First-principles data

| Compound | Symmetry | Theory | Largest atomic moment [μB] | Magnetisation [T] | Lead of parallel spins over the best other order [meV per magnetic atom] |
|---|---|---|---|---|---|
| FeSI | I2₁2₁2₁ | r2SCAN+rVV10 | 3.32 | 0.00 | -523 |